First-principles data

With LDA, we obtain for Zr₂TaS₅Se in P3m1 a unit cell volume of 182.6 Å³ and a number of formula units Z of 1.
With PET-OMat-S (machine-learned potential), we obtain for Ti₃B₄ in Immm a unit-cell volume of 136.3 Å³, a number of atoms in the cell of 14 and a volume per atom of 9.738 Å³.
With MACE-MPA-0 (machine-learned potential), we obtain for HfTa3C4 in C2/m a volume of the unit cell of 182.9 Å³ and a number of atoms in the cell of 16.
Calculations on Sn₂Pb₃Cs₈S₄ in P1 with r²SCAN+rVV10 yield a unit cell volume of 718.6 Å³ and a number of formula units Z of 1.
With r2SCAN, we obtain for InCu in Pnma a unit cell volume (Z = 4) of 141.5 Å³.
With MACE-MPA-0 (machine-learned potential), we obtain for Mg4La4BiSb3O2 in Amm2 a unit-cell volume of 675.2 Å³, a number of formula units Z of 2 and a volume per atom of 24.12 Å³.
With HSE06, we obtain for Cu₂AgAu in P4/mmm a volume of the unit cell (Z = 1) of 59.33 Å³ and a volume per atom of 14.83 Å³.
With PBE, we obtain for Sn₃TlLiK₄ in Cc a unit cell volume (Z = 4) of 1372 Å³.